Simulation summary

DFT-r2SCAN gives bismuth titanate (Bi4Ti3O12) (space group Cc) a hole Frohlich coupling of 5.22, a hole polaron binding of 309 meV and a mean longitudinal polar phonon of 56 meV.

DFT-HSE06 predicts that N at the O position (site 2 of 3) in SnHf2Pb3O9 (space group P3m1) (sublattice concentration 1/18) has a net spin moment of the cell of 1 μB.

DFT-r2SCAN gives Ra4BiP3H4 (space group R3m) a mean electron effective mass of 0.49 m_e.

r2SCAN+rVV10 gives MnPdTe3 (space group Pm) an electrons per atom (filled shells, Te 5p) of 4.3 and a band centre from the Fermi level (filled shells, Te 5p) of -3.04 eV.

DFT-r2SCAN gives Y4PtAsS2 (space group P2/m) a volume of 23.0 Å³/atom.

r2SCAN+rVV10 predicts that PaBa2K3Se6 (space group C2/m) has an electrons per atom (filled shells, K 3p) of 6.0, a band centre from the valence band top (filled shells, K 3p) of -12.97 eV, an electrons per atom (filled shells, Ba 5p) of 6.0, a band centre from the valence band top (filled shells, Ba 5p) of -11.89 eV, an electrons per atom (filled shells, Pa 6d) of 2.8 and an electrons per atom (filled shells, Pa 5f) of 1.7.

DFT-r2SCAN predicts that Co21MnMoB6 (space group F-43m) has a calculated band gap of 0.00 eV.

PET-OMat-S (machine-learned potential) gives CaMg6La (space group P-6m2) a bulk modulus of 32 GPa.

DFT-PBEsol gives Sn4Au2PdCo (space group C2/m) (-2.4% biaxial (100) strain at constant perpendicular cell length) a density of states within about 0.2 eV of the Fermi level of 0.489 states/eV per atom, an energy relative to the unstrained cell of 19.32 meV/atom and a mean in-plane stress, positive in tension of -6.859 GPa.

DFT-r2SCAN gives Mg2MnTi3O8 (space group P213) a largest atomic moment of 3.91 μB, a magnetisation of 0.00 T and a lead of parallel spins over the best other order of -13 meV per magnetic atom.

r2SCAN+rVV10 gives U2PaRb3As6 (space group C2/m) an energy above hull of 32 meV/atom, a cohesive energy of 4.18 eV/atom, a density of 6.32 g/cm³ and a formation energy with spin-orbit coupling of -0.889 eV/atom.

DFT-r2SCAN predicts that Al4Au3PtSr2 (space group P-4m2) has an elastic constant (C11) of 137 GPa, an elastic constant (C12) of 41.0 GPa, an elastic constant (C13) of 75.3 GPa, an elastic constant (C33) of 113 GPa, an elastic constant (C44) of 31.3 GPa and an elastic constant (C66) of 19.6 GPa.